NaBC5 [Pm] was studied in r²SCAN, where its cell volume equals 153.6 Å³ and its number of atoms in the cell equals 14.
AlGa3InP5 [Imm2] was studied in PBEsol, where its cell volume equals 423.5 Å³ and its number of formula units Z equals 2.
CeIrGeO [P4/nmm] was studied in r²SCAN, where its cell volume (8 atoms) equals 138.6 Å³.
Within r2SCAN+D3(BJ)+SOC, magnesium iodide [P3m1] is found to have a cell volume of 310.1 Å³ and a number of formula units Z of 3.
Within PET-OMat-S (machine-learned potential), cobalt [Fd-3m] is found to have a cell volume (24 atoms) of 273.6 Å³ and a volume per atom of 11.40 Å³.
Within SevenNet-0 (machine-learned potential), LuY2Cu [P4/mmm] is found to have a cell volume of 106.0 Å³ and a number of formula units Z of 1.
Zn3Pd2Ba2 [C2/m] was studied in r²SCAN, where its cell volume (14 atoms) equals 330.7 Å³.
AlIn5Y6 [Cmmm] was studied in r²SCAN, where its cell volume (24 atoms) equals 623.3 Å³.